Calculated properties

DFT (PBEsol) predicts that defect chalcopyrite HgAl2S4 has a wavenumber of the lowest-lying optical phonon at the Brillouin zone centre (negative if imaginary) of 65.66 1/cm, a mean phonon thermal conductivity κ_ph at a temperature of 300 K of 3.201 W/(m·K), a phonon thermal conductivity perpendicular to the c-axis at 300 K of 3.190 W/(m·K), a c-axis phonon thermal conductivity κ_ph at T = 300 K of 3.223 W/(m·K) and an average lattice thermal conductivity of the isotopically pure crystal at 300 K of 3.215 W/(m·K).
DFT (r2SCAN) gives hexagonal ThAuSn [P-6m2] a total magnetic moment per atom of 0.00 μB per atom.
r²SCAN+U predicts that orthorhombic FeHF4 [Imma] has a largest local moment of 4.08 Bohr magnetons, a saturation magnetic polarisation J_s of 0.00 T and a lowest energy among non-FM spin configurations, referenced to FM of -158 meV per magnetic atom.
DFT (r2SCAN) predicts that NaAlF4 [Cmcm] has an E_f of -3.61 eV/atom.
DFT (r2SCAN) gives AuBe5-type ZrCu5 an average C_abs/V of a small sphere in water (λ = 700–1350 nm) of 4.2 μm² per μm³ and an average C_abs/V of a small sphere in water (λ = 400–700 nm) of 16.3 μm² per μm³.
mBJ predicts that rocksalt sodium fluoride [Fm-3m] (at p = 1.5 GPa) (remark: doubtful) has a hole eff. mass (directional harmonic avg.) of 4.211 m_0.
PBEsol+DMFT at 600 K with J = 0.3 eV, paramagnetic predicts that triclinic CoNbBr6 [P1] (j: 0.3, double counting: following, kelvin: 600) has a charge gap of the paramagnetic DMFT solution of 1.2 eV, a maximum persistent local moment μ_loc (one Cartesian component, paramagnetic DMFT) of 1.9 Bohr magnetons and a largest single-axis instantaneous local moment from dynamical mean-field theory of 1.91 Bohr magnetons.
MACE-MPA-0 (machine-learned potential) predicts that tetragonal Ta3Ru2Ga [P4/mmm] has an E_f of -0.25 eV/atom.
DFT (r2SCAN) gives tetragonal ThMn2Zn2 [I4/mmm] a density of 8.15 g cm⁻³, a ΔE vs. competing phases of 40 meV per atom, a crystal binding energy relative to isolated atoms of 3.22 eV/atom and a density of states at the Fermi energy of 0.71 per eV per atom.
DFT (r2SCAN) predicts that SrHg2Sn2 [C2/m] has a solar-weighted absorptance of a planar surface of 40 %, a plasmonic quality factor −ε_1/ε_2 at 532 nm of 0.15, a reflectance at 532 nm of 59 % and a visible light transmittance of a film 10 nm thick of 17 %.
rev-vdW-DF2 predicts that trigonal VTa2NbN4 [P3m1] (same cell size and shape as ZrTa2NbN4) has a total magnetic moment per atom of 0.01 μB per atom.
r²SCAN+U predicts that CuMnF4 [P-1] has a largest local moment of 4.25 Bohr magnetons, a saturation magnetic polarisation J_s of 0.68 T and a lowest energy among non-FM spin configurations, referenced to FM of -45 meV per magnetic atom.